We ran r²SCAN on Pd9Cr2Mg in P4/mmm and found that its ωp is 3.41 eV, its RMS Fermi velocity is 2.44 ×10⁵ m/s, its ρλ is 12.3 ×10⁻¹⁶ Ω m², its min. plasma freq. is 2.66 eV, its highest plasma frequency ωp in any direction is 3.73 eV and its ρ0λ along the best axis is 10.8 ×10⁻¹⁶ Ω m².
When NbHf3N in Pm-3m is calculated with r²SCAN, the ωp is 4.63 eV, the RMS Fermi velocity is 5.32 ×10⁵ m/s and the ρλ is 12.3 ×10⁻¹⁶ Ω m².
We ran r²SCAN+rVV10 on B1 PuSb and found that its ωp is 1.59 eV, its RMS Fermi velocity is 3.48 ×10⁵ m/s and its ρλ is 83.4 ×10⁻¹⁶ Ω m².
We ran r²SCAN on AlRh5Ca2B2 in P4/mbm and found that its ωp is 3.69 eV, its RMS Fermi velocity is 4.83 ×10⁵ m/s, its ρλ is 19.1 ×10⁻¹⁶ Ω m², its min. plasma freq. is 3.42 eV, its highest plasma frequency ωp in any direction is 4.17 eV and its ρ0λ along the best axis is 14.7 ×10⁻¹⁶ Ω m².
We ran r²SCAN on SnAu4Sc5 in P4/mmm and found that its ωp is 4.24 eV, its RMS Fermi velocity is 4.54 ×10⁵ m/s, its ρλ is 13.8 ×10⁻¹⁶ Ω m², its min. plasma freq. is 3.26 eV, its highest plasma frequency ωp in any direction is 4.65 eV and its ρ0λ along the best axis is 11.6 ×10⁻¹⁶ Ω m².
We ran r²SCAN on ZnPtIrLa2 in P4/nmm and found that its ωp is 3.22 eV, its RMS Fermi velocity is 4.58 ×10⁵ m/s, its ρλ is 24.0 ×10⁻¹⁶ Ω m², its min. plasma freq. is 1.88 eV, its highest plasma frequency ωp in any direction is 3.72 eV and its ρ0λ along the best axis is 18.8 ×10⁻¹⁶ Ω m².
We ran r²SCAN on CoFeMnSb in F-43m and found that its ωp is 4.01 eV, its RMS Fermi velocity is 4.11 ×10⁵ m/s, its ρλ is 13.7 ×10⁻¹⁶ Ω m² and its spin polarization P of the electric current is 93 %.
We ran r²SCAN on ZrAuGaSn in Pmmm and found that its ωp is 5.28 eV, its RMS Fermi velocity is 7.40 ×10⁵ m/s, its ρλ is 14.2 ×10⁻¹⁶ Ω m², its min. plasma freq. is 4.58 eV, its highest plasma frequency ωp in any direction is 6.15 eV and its ρ0λ along the best axis is 10.8 ×10⁻¹⁶ Ω m².
We ran r²SCAN on Zn5Cu4Si in C2/m and found that its ωp is 6.57 eV, its RMS Fermi velocity is 9.18 ×10⁵ m/s, its ρλ is 11.1 ×10⁻¹⁶ Ω m², its min. plasma freq. is 6.05 eV, its highest plasma frequency ωp in any direction is 7.29 eV and its ρ0λ along the best axis is 9.71 ×10⁻¹⁶ Ω m².
When WNbTa in Cmcm is calculated with r²SCAN, the ωp is 6.83 eV, the RMS Fermi velocity is 5.69 ×10⁵ m/s, the ρλ is 6.52 ×10⁻¹⁶ Ω m², the min. plasma freq. is 5.30 eV, the highest plasma frequency ωp in any direction is 7.61 eV and the ρ0λ along the best axis is 5.24 ×10⁻¹⁶ Ω m².
We ran r²SCAN on Pt4Zr3Si4 in Immm and found that its ωp is 1.65 eV, its RMS Fermi velocity is 3.21 ×10⁵ m/s, its ρλ is 70.7 ×10⁻¹⁶ Ω m², its min. plasma freq. is 1.39 eV, its highest plasma frequency ωp in any direction is 1.80 eV and its ρ0λ along the best axis is 63.6 ×10⁻¹⁶ Ω m².
When CrP2 in C2/m is calculated with r²SCAN, the ωp is 2.20 eV, the RMS Fermi velocity is 3.40 ×10⁵ m/s, the ρλ is 36.6 ×10⁻¹⁶ Ω m², the min. plasma freq. is 1.51 eV, the highest plasma frequency ωp in any direction is 3.03 eV and the ρ0λ along the best axis is 20.4 ×10⁻¹⁶ Ω m².